DFT results

compound	symmetry	method	result
Ti8Ru5Ir	P1, No. 1	PET-OMat-S (machine-learned potential)	unit cell volume 208.9 Å³; number of atoms in the cell 14; volume per atom 14.92 Å³
Sc4ZrP5	P63/mmc, No. 194	DFT (PBEsol)	unit cell volume (Z = 2) 360.4 Å³; volume per atom 18.02 Å³